Calculated properties

formula; space group; case; theory; remark; result
Ba5W4O15; P63/mmc; -; r²SCAN; the magnetic order is undecided; "largest atomic moment 0.37 μB; magnetisation 0.00 T; size of the spin polarisation at Fermi level 0.00 %; lead of parallel spins over the best other order -4 meV per magnetic atom"
AuCu₂Ca₂; No. 12; -; r²SCAN; -; "electrons per atom (filled shells, Cu 3d) 9.9; band centre from the Fermi level (filled shells, Cu 3d) -2.83 eV; electrons per atom (filled shells, Au 5d) 9.8; band centre from the Fermi level (filled shells, Au 5d) -5.08 eV"
HfO2; -; Sc migration by the vacancy mechanism, polar orthorhombic, on Hf's site, paired with a vacancy of Hf, charge -5; r²SCAN; "The guest and the vacancy have formal charges of one sign, so they may repel, and be kept together only by the definition; The r2SCAN search in 96 sites also met a path whose top is at only about 2.2 eV; this method missed its lab check"; migration barrier (along [0 0 1]) 2.68 eV
NpSc₂Cs₂Te₆; No. 12; -; r²SCAN+rVV10; -; largest spin moment within a sphere 3.28 μB
NiSe₄; No. 14; -; HSE06; -; calculated band gap 0.0 eV
Mn2FeGa3; Cmce; -; r²SCAN; -; formation energy -0.2 eV per atom
Sn₂Pd; No. 225; -; PET-OMAD-S (machine-learned potential); -; lowest optical phonon at the zone centre (negative if imaginary) 129.7 cm⁻¹
AlTa3(PO4)6; R3; -; r²SCAN; -; "electrons per atom (filled shells, O 2p) 5.0; band centre from the valence band top (filled shells, O 2p) -3.07 eV"